## barium hexafluorotitanate (11-20) [R-3m] grown on indium(I) iodide (001) [Cmcm], lattice match 3
r2SCAN+rVV10 with HSE06 band edges results
hole barrier from the film into the substrate: -5.84 eV
electron barrier from the substrate into the film: -0.619 eV

## InGaAs2(001) [P-4m2] [zincblende (100)] grown on gallium oxide (100) [C2/m]
r2SCAN+rVV10 with HSE06 band edges results
hole barrier from the film into the substrate: 3.44 eV
electron barrier from the substrate into the film: -0.165 eV